crystal, symmetry, method, result
In3AlAs4, P-4m2, PET-OMat-S (machine-learned potential), unit cell volume 223.7 Å³; number of formula units Z 1
stannite Cu2HgSnSe4, -, PBEsol, unit cell volume (16 atoms) 386.1 Å³
FeB-type TiSi, Pnma, PBEsol, unit cell volume 116.0 Å³; number of formula units Z 4; volume per atom 14.50 Å³
IrCo2Ga3, P4/mmm, SevenNet-l3i5 (machine-learned potential), unit cell volume (Z = 1) 76.64 Å³
kesterite Na2ZnSnS4, -, r²SCAN+rVV10, unit cell volume (Z = 2) 382.4 Å³; volume per atom 23.90 Å³
Fr3Mn2Br8, R-3m, r²SCAN+U+rVV10, "unit cell volume (hexagonal axes, Z = 3) 1492 Å³"
LaYTa2O8, P2, MACE-MPA-0 (machine-learned potential), unit cell volume 161.2 Å³; number of formula units Z 1
Ag5Sn, C2/m, WC, unit cell volume 212.0 Å³; number of formula units Z 2
ScRhGa2, Cmcm, r2SCAN, unit cell volume 264.2 Å³; number of formula units Z 4
wurtzite InN, P63mc, PBEsol, unit cell volume 61.99 Å³; number of formula units Z 2
PbAs2O6, P-31m, HSE06, unit cell volume 114.4 Å³; number of formula units Z 1
LaB4C4, P-6m2, N12, unit cell volume 113.6 Å³; number of formula units Z 1; volume per atom 12.63 Å³
TaNF, I4/m, r2SCAN, unit cell volume 647.0 Å³; number of formula units Z 16
AgAsTeO6, P-31c, r2SCAN, unit cell volume 231.7 Å³; number of formula units Z 2
stannite-type Cu2CdSnTe4, -, r2SCAN, unit cell volume 484.2 Å³; number of formula units Z 2; volume per atom 30.26 Å³
Sn2GePb5, Pmm2, PBEsol, unit cell volume 293.7 Å³; number of formula units Z 1